First-principles data

r2SCAN gives BaPtAg2In4 in R-3m an interband ε2 at 3 eV of 10 and an interband ε2 at 5 eV of 4.1.
HSE06 predicts that a manganese dopant on a hafnium site in amorphous Hf33.33O66.67 (at.%) (mean value for the sites sampled) (remark: this method failed its lab check; a learned potential made the glass) has an effective correlation energy U for charge state -1 of 1.15 eV.
r2SCAN gives SnIn2Pd4La in R-3m, no. 166 a Sn 5p PDOS per atom integrated over occupied states of 2.5 and a barycentre of the filled part of the Sn 5p band referenced to the Fermi energy of -4.24 eV.
r2SCAN predicts that LuCN2F in Cmcm, no. 63 has a bulk elastic modulus of 100 GPa.
HSE06 gives La2GeS in I41/amd, no. 141 a theoretical bandgap of 0.00 eV.
r2SCAN gives Ca2BaGe2 in P21/m, no. 11 an interband ε2 at 0.5 eV of 3.0, an interband ε2 at 0.75 eV of 2.8, an interband ε2 at 1 eV of 2.4, an interband ε2 at 1.25 eV of 4.7, an interband ε2 at 1.5 eV of 8.5 and an interband ε2 at 2 eV of 14.
r2SCAN+rVV10 predicts that SnBa4P4 in P42/nmc, no. 137 (T = 600 K) has a κ_lat (a axis) of 0.90 W m-1 K-1, a lattice thermal conductivity along the b axis of 0.90 W m-1 K-1 and a lattice thermal conductivity along the c axis of 0.85 W m-1 K-1.
a hydrogen-like model (on r2SCAN's band mass) gives an interstitial hydrogen atom in AlGaOs in Fdd2, no. 43 (remark: a hydrogen-like estimate) an EC − ED of 0.01 eV and an energy separation between the deepest defect level and the nearest band edge of 0.01 eV.
r2SCAN+U gives Li2GeVO5 in P4/nmm, no. 129 (remark: the magnetic order is undecided) a magnetization M of 0.00 Bohr magnetons per atom.
r2SCAN gives VTiMnSe4 in Cm, no. 8 a single-crystal elastic constant C44 of 44.7 GPa, a single-crystal elastic constant C55 of 37.8 GPa, a single-crystal elastic constant C66 of 25.5 GPa, a single-crystal elastic constant C15 of -5.9 GPa, a single-crystal elastic constant C25 of 3.3 GPa and a single-crystal elastic constant C35 of -1.8 GPa.
r2SCAN predicts that Ti8PdAg3 in P4/mmm has a single-crystal elastic constant C11 of 219 GPa, a single-crystal elastic constant C12 of 45.7 GPa, a single-crystal elastic constant C13 of 113 GPa, a single-crystal elastic constant C33 of 159 GPa, a single-crystal elastic constant C44 of 78.9 GPa and a single-crystal elastic constant C66 of 33.0 GPa.
r2SCAN predicts that BaGaGeH in P3m1 (at 300 K) has a median heat-carrier MFP of 34 nm, a median speed of heat-carrying phonons of 2.0 km s⁻¹ and a median heat-carrier lifetime of 16 ps.